Simulation summary

compound & symmetry & functional & result \\
\hline
NiAs-type aluminium arsenide & No. 194 & r2SCAN-L & unit cell volume (Z = 2) 72.50 Å³; volume per atom 18.13 Å³ \\
delafossite CuRhO2 & No. 166 & PBEsol & volume of the conventional unit cell (hexagonal axes) 138.4 Å³; number of atoms in the cell 12 \\
Mg4ZnIn5 & No. 2 & PET-OMat-S (machine-learned potential) & unit cell volume (10 atoms) 231.0 Å³ \\
YTiB4 & No. 47 & PET-OMAD-S (machine-learned potential) & cell volume (6 atoms) 60.68 Å³; volume per atom 10.11 Å³ \\
α-sodium metaaluminate & - & CHGNet 0.3.0 (machine-learned potential) & volume of the conventional unit cell (hexagonal axes, Z = 3) 117.1 Å³; volume per atom 9.757 Å³ \\
Nb2Te & No. 12 & r2SCAN+D4 & volume of the conventional unit cell (24 atoms) 547.7 Å³ \\
PbHg3SeTe3 & No. 123 & PET-OMat-S (machine-learned potential) & unit cell volume 238.2 Å³; number of atoms in the cell 8 \\
CsInZnSe2 & No. 67 & r2SCAN+SOC & unit cell volume (20 atoms) 679.5 Å³ \\
B19 MoIr & - & r2SCAN & cell volume V (4 atoms) 58.92 Å³ \\
Na2Tb2ThCl12 & No. 1 & r2SCAN+rVV10 & cell volume V (Z = 1) 395.9 Å³ \\
NaPb2AcS4 & I4/mmm & r2SCAN+rVV10 & volume of the unit cell (Z = 2) 422.6 Å³ \\
Sr3CdIrO6 & No. 167 & r2SCAN & unit cell volume (hexagonal axes, Z = 6) 938.5 Å³; volume per atom 14.22 Å³ \\
potassium hydrogen carbonate (KHCO3) & No. 2 & r2SCAN & conventional cell volume (12 atoms) 150.2 Å³ \\
Sc2Co3Al & R-3m & MS-B86bl & unit cell volume (hexagonal axes, Z = 3) 254.3 Å³; volume per atom 14.13 Å³ \\
AuCu3-type YIn3 & Pm-3m & PBE & volume of the conventional unit cell (4 atoms) 101.3 Å³; volume per atom 25.31 Å³ \\
zirconium monogermanide (ZrGe) & No. 225 & PET-MAD-S 1.6 (machine-learned potential) & cell volume (Z = 4) 163.2 Å³; volume per atom 20.40 Å³ \\
CaF2-type platinum dialuminide & - & MACE-MPA-0 (machine-learned potential) & cell volume V (12 atoms) 208.8 Å³ \\
double perovskite Ba2YBiO6 & - & r2SCAN & volume of the unit cell (Z = 4) 638.3 Å³; volume per atom 15.96 Å³ \\
CsCl-type zirconium mononitride & - & r2SCAN & cell volume V (2 atoms) 22.60 Å³ \\
ScZnGa & No. 194 & r2SCAN & volume of the conventional unit cell 103.9 Å³; number of atoms in the cell 6 \\
Ce2S2Te & P-3m1 & PBE & cell volume 143.8 Å³; number of atoms in the cell 5 \\
NaErCl4 & No. 13 & r2SCAN & unit cell volume 322.6 Å³; number of formula units Z 2 \\
Al4PAsSb2 & No. 160 & rev-vdW-DF2 & unit cell volume (hexagonal axes) 618.0 Å³; number of atoms in the cell 24 \\
KCuC2 & No. 123 & HSE06 & unit-cell volume (Z = 1) 92.88 Å³ \\